First-principles data

- Pt₂Al (space group Pnma, #62): optB86b-vdW DOS within ~0.4 eV of EF 0.363 states/eV per atom
- dihafnium silicide (space group I4/mcm, #140), Nb at the Hf position, x_Nb = 25%: SOGGA11 DOS within ~0.4 eV of EF 0.470 states/eV per atom
- Hf₂Ta₄NbC₇ (space group I4mm, #107): vdW-DF-cx DOS within ~0.4 eV of EF 0.294 states/eV per atom
- Mo₂TiVSe₈ (space group Pmm2, #25): HSE06+D3(BJ) DOS within ~0.4 eV of EF 0.236 states/eV per atom, spin polarization ratio near the Fermi energy -9.82 %, maximum local spin moment 1.124 μ_B
- Y₂Pt₈P (space group Cm, #8), neutral interstitial N atom, cell size N_atoms = 33: r2SCAN DOS within ~0.4 eV of EF 0.413 states/eV per atom
- MgPt₆Sn (space group P4/mmm, #123), neutral Sn-site vacancy, cell size N_atoms = 32: r2SCAN+SOC DOS within ~0.4 eV of EF 0.711 states/eV per atom
- VSnTeS₂Se (space group Cm, #8), keeping the NbSnTeS₂Se lattice: r2SCAN+rVV10 DOS within ~0.4 eV of EF 0.462 states/eV per atom, spin polarization ratio near the Fermi energy 42.18 %, maximum local spin moment 1.406 μ_B
- SrNiSnGe₂ (space group I4mm, #107): SCAN DOS within ~0.4 eV of EF 0.355 states/eV per atom
- V₆RhGa (space group Pm3̄, #200), neutral Rh-site vacancy, cell size N_atoms = 32: HISS DOS within ~0.4 eV of EF 0.753 states/eV per atom
- rhombohedral Sb (space group R-3m), Fe substituting for Sb, 1 in 32: AM05 DOS within ~0.4 eV of EF 0.406 states/eV per atom
- Pt7Ni5 (space group P2/m), neutral Ni-on-Pt antisite (next to 7 Ni and 5 Pt), 24-atom cell: PBEsol (remark: doubtful: it relaxed to a cell whose proportions differ from the given one's by over 8%) DOS within ~0.4 eV of EF 1.506 states/eV per atom, spin polarization ratio near the Fermi energy -38.89 %, total magnetic moment per cell 11.12 μ_B, maximum local spin moment 0.791 μ_B
- SrFeRhAs₂ (space group I4̄m2, #119): PBEsol DOS within ~0.4 eV of EF 0.545 states/eV per atom